{"compound": "orthorhombic SrCaTi2O6 (strontium calcium titanium oxide)", "space_group": "Imm2", "method": "PBEsol", "energy of formation [eV/atom]": -3.24}
{"compound": "monoclinic Ni2Pt intermetallic", "space_group": "C2/m", "system": "(11-2) face, terminated by Ni2Pt over Ni2Pt", "method": "r2SCAN", "work function [eV]": 4.96}
{"compound": "rhombohedral YFe3 intermetallic", "space_group": "R-3m", "method": "PET-OMat (a learned potential that was trained on PBE), at its own relaxed structure and not DFT's", "energy of formation [eV/atom]": -0.05}
{"compound": "monoclinic HfTeO5", "space_group": "C2/c", "method": "r2SCAN", "shear modulus [GPa]": 114, "Young's modulus [GPa]": 290}
{"compound": "monoclinic SrZnGa2O5 (strontium zinc gallium oxide)", "space_group": "C2", "method": "r2SCAN+D4", "lowest optical phonon at the zone centre (negative if imaginary) [cm⁻¹]": 48.50, "mean electronic relative permittivity": 3.798, "long-wavelength refractive index (mean over directions)": 1.949}
{"compound": "triclinic C4H12BKO12Sr", "space_group": "P1", "method": "r2SCAN+rVV10", "elastic constant (C24) [GPa]": 1.6, "elastic constant (C25) [GPa]": 1.2, "elastic constant (C26) [GPa]": 1.1, "elastic constant (C34) [GPa]": 2.3, "elastic constant (C35) [GPa]": 2.5, "elastic constant (C36) [GPa]": 5.9}
{"compound": "monoclinic Bi2O2(SO4)", "space_group": "C2/c", "method": "r2SCAN", "strongest infrared line [cm-1]": 1067, "strongest infrared line's intensity [km/mol]": 1522, "total infrared intensity [km/mol]": 9419, "highest polar longitudinal frequency [cm-1]": 1178}
{"compound": "orthorhombic WRuRhPt intermetallic", "space_group": "Pmmm", "method": "HSEsol", "volume [Å³/atom]": 13.9}
{"compound": "trigonal CsNiRhBr6 (cesium nickel rhodium bromide)", "space_group": "P312", "method": "r2SCAN+U+rVV10", "quadrupole coupling size (Br) [MHz]": 244, "highest NQR line (Br) [MHz]": 138}
{"compound": "monoclinic AlB6N7", "space_group": "C2", "method": "HSE06", "lattice constant a [Å]": 8.268, "lattice constant b [Å]": 3.720, "lattice constant c [Å]": 5.882}
{"compound": "tetragonal Ag2GeSn", "space_group": "P4/mmm", "method": "HISS", "density of states within about 0.2 eV of the Fermi level [states/eV per atom]": 0.289}
{"compound": "ScCo2Pt", "space_group": "P4mm", "method": "r2SCAN", "remark": "the magnetic order is undecided", "net moment [μB/atom]": 0.89}
{"compound": "orthorhombic CaPtGe2 (calcium platinum germanide)", "space_group": "Immm", "method": "HSE06 with spin–orbit coupling", "undoped conductivity over relaxation time (c, 300 K) [×10¹⁸ per Ω m s]": 240, "undoped conductivity over relaxation time (c, 600 K) [×10¹⁸ per Ω m s]": 230, "undoped conductivity over relaxation time (c, 900 K) [×10¹⁸ per Ω m s]": 230}
{"compound": "MnAl6", "space_group": "Cmcm", "system": "-2.25% uniaxial strain along [001]", "method": "PBEsol+DMFT", "largest lasting moment of a d shell in the paramagnet [μB]": 0.227, "largest instantaneous moment of a d shell [μB]": 1.877, "mass enhancement of the quasiparticles": 1.197}
{"compound": "tetragonal Ta3Mn2Fe intermetallic", "space_group": "P4/mmm", "method": "r2SCAN", "energy of formation [eV/atom]": -0.09}
{"compound": "Dy4Mg2ZrGeO12", "space_group": "P-1", "system": "gap: G0W0", "method": "the Bethe-Salpeter equation (on r2SCAN's bands)", "binding energy of the lowest singlet exciton by the Bethe-Salpeter equation [eV]": 1.078, "height of the first bright exciton above the lowest singlet [meV]": 0.000, "separation of the lowest singlet from the first that isn't dark [meV]": 0.000, "total oscillator strength of the first bright exciton [per nm³]": 0.13, "best-polarised oscillator strength of the first bright exciton [per nm³]": 0.4, "height of the lowest singlet exciton above the lowest triplet [meV]": 150.9}
{"compound": "trigonal Cs3Bi2Cl9 (cesium nonachlorodibismuthate)", "space_group": "P-3m1", "method": "r2SCAN shifted to the HSE06 gap with spin–orbit coupling", "onset of direct absorption at 1 per μm [eV]": 2.89, "calculated onset above band gap [eV]": 0.14, "onset of direct absorption at 10 per μm [eV]": 3.11, "direct absorption at 589 nm [per μm]": 0.00, "efficiency of an ideal solar cell 0.5 μm thick by direct absorption [%]": 5.6}
{"compound": "monoclinic Cu2TiTe3 (copper titanium telluride)", "space_group": "C2/m", "system": "p-type transport", "method": "r2SCAN with spin–orbit coupling", "remark": "The undoped crystal's own electrons and holes change the coefficient by 10 μV/K or more up to 10²⁰ per cm³ at 300 K, up to 10²⁰ at 600 K and up to 10²⁰ at 900 K, and the second set's often at heavier doping and lower temperature too. Those values hang on the overlap, and on giving electrons and holes the same relaxation time. r2SCAN can close a real gap", "highest power factor over relaxation time (with a coefficient of at least 100 microvolt per K, 900 K) [×10¹⁰ W/(m K² s)]": 18}
{"compound": "cubic CdS(100) with a tetragonal TaMoN(001) overlayer", "method": "r2SCAN+rVV10", "remark": "this method failed a lab check: work of separation", "work of separation [J/m²]": 0.947}
{"compound": "Sr2NiIr3Si4", "space_group": "P-4m2", "method": "r2SCAN", "site moments (Ni) [μB]": 0.26}
{"compound": "rhombohedral Tl2MgRh3F12 (thallium magnesium rhodium fluoride)", "space_group": "R-3m", "method": "r2SCAN", "field gradient Vzz (Rh) [×10²¹ V/m²]": 4.68, "field gradient's asymmetry (Rh)": 0.01}
{"compound": "trigonal ZrTiSe2Te2", "space_group": "P3m1", "system": "at 4.5 GPa", "method": "HSE06+D3(BJ)", "density of states within about 0.2 eV of the Fermi level [states/eV per atom]": 0.183}
{"compound": "triclinic C14H16Cl2N2O6", "space_group": "P-1", "system": "at 4 GPa", "method": "HSE06+D3(BJ)", "calculated band gap [eV]": 2.36}
{"compound": "W4GeSi7", "space_group": "P4mm", "method": "rev-vdW-DF2", "density of states within about 0.4 eV of the Fermi level [states/eV per atom]": 0.149}